First-principles data

With HSE06, we obtain for HfWSn (I4/mmm) a volume of the unit cell (Z = 4) of 241.0 Å³ and a volume per atom of 20.08 Å³.